Calculated properties

* Pb4Sn2Sb2O13 (space group Imm2): GGA-PBEsol cell volume V (42 atoms) 597.3 Å³
* 3R-moly disulfide: vdW-DF-cx conventional cell volume (hexagonal axes, 9 atoms) 157.8 Å³
* ordered AgBTeS0.5Se0.5 (space group C2): GGA-PBEsol unit cell volume (16 atoms) 318.9 Å³, volume per atom 19.93 Å³
* Lu3AgGa2 (space group P4/mmm): r2SCAN+D3(BJ) unit cell volume (6 atoms) 125.6 Å³
* Ta2ZnAl (space group I4/mmm): SCAN unit cell volume 127.3 Å³, number of formula units Z 2
* Cd2TeCl3 (space group P21/c): r2SCAN+D4 unit-cell volume 683.5 Å³, number of atoms in the cell 24
* NiCuZnAl (space group P4mm): PET-OMat-S (machine-learned potential) unit cell volume 50.16 Å³, number of atoms in the cell 4, volume per atom 12.54 Å³
* Ti3WCu3 (space group R3m): SevenNet-0 (machine-learned potential) (remark: doubtful: it relaxed to a cell whose proportions differ from the given one's by over 8%) volume of the unit cell (hexagonal axes, 21 atoms) 312.8 Å³